First-principles data

When coesite (SiO2) (space group C2/c) (+1% biaxial strain in the (010) plane, other dimensions held) is calculated with Vashishta (force field), the E(ε) − E(0) is 0.763 meV per atom and the ⟨σ_∥⟩ (tension positive) is 1.040 GPa.
We ran the study of a defect (r²SCAN, against HSE06's band edges) on P in an interstitial position in Sn2GeSi (space group No. 122) and found that its mid-gap defect formation energy in the most favourable chemical-potential limit is 2.89 eV and its interstitial formation energy at mid-gap (elemental reference) is 2.53 eV.
When a neutral Al-on-Ta antisite in Hf4Ta2Al3C3 (space group No. 15) (24-atom simulation cell) is calculated with r²SCAN+SOC, the N(E) within ~0.4 eV of E_F is 0.327 states/eV per atom.
We ran r²SCAN on Pd6AuSn (space group P4/mmm) and found that its ε″ (interband, 3 eV) is 11 and its ε″ (interband, 5 eV) is 5.9.